r²SCAN+rVV10 shifted to the HSE06 gap gives C5H3BrO2 in Pna2_1 a long-wavelength limit of the optical refractive index n∞ of 1.83, an ε_inf of 3.33, an index of refraction n for 589 nm light of 1.89, a static electronic birefringence of 0.249, a Δn at 589 nm of 0.289 and a reciprocal dispersive power of 16.